At the r2SCAN shifted to the HSE06 gap level, SrHF (P4/nmm) shows a refractive index at 589 nm (E ⊥ c) of 1.65 and an index of refraction for c-polarized light (589 nm) of 1.62.